When Li₄ZnRuO₆ (lithium zinc ruthenium oxide) (space group C2) is calculated with r²SCAN, the shortest Ru–O bond length is 1.91 angstrom, the shortest Zn–O bond length is 2.03 angstrom and the shortest Li–O bond length is 2.05 angstrom.
When ZrIrCu4 (space group F-43m) is calculated with r²SCAN, the NN Cu–Cu separation is 2.40 angstrom, the shortest Ir–Cu bond length is 2.83 angstrom and the shortest Zr–Cu bond length is 2.83 angstrom.
We ran r²SCAN on Ti₂TaSb (titanium tantalum antimonide) (space group P4/mmm) and found that its shortest Ti–Ta bond length is 2.86 angstrom and its shortest Ti–Sb bond length is 2.88 angstrom.
We ran r²SCAN on K₃EuGe₃O₁₀H₂ (space group Pnma) and found that its shortest O–H bond length is 1.00 angstrom, its shortest Ge–O bond length is 1.71 angstrom, its shortest Eu–O bond length is 2.25 angstrom and its shortest K–O bond length is 2.70 angstrom.
When Y₂K₃SbTe₆ (space group C2/m) is calculated with r2SCAN+rVV10, the shortest Sb–Te bond length is 3.08 angstrom, the shortest Y–Te bond length is 3.10 angstrom and the shortest K–Te bond length is 3.48 angstrom.
We ran r²SCAN on Ag₂IrO₅ (silver iridium oxide) (space group C2/c) and found that its shortest Ir–O bond length is 1.89 angstrom and its shortest Ag–O bond length is 2.12 angstrom.
When calcite-type nickel(II) carbonate is calculated with r2SCAN+U, the shortest C–O bond length is 1.28 angstrom and the shortest Ni–O bond length is 2.08 angstrom.
When GdCeH₂Br₄ (space group P6̄m2) is calculated with r2SCAN+rVV10, the shortest Ce–H bond length is 2.28 angstrom, the shortest Gd–H bond length is 2.28 angstrom, the shortest Gd–Br bond length is 2.96 angstrom and the shortest Ce–Br bond length is 3.02 angstrom.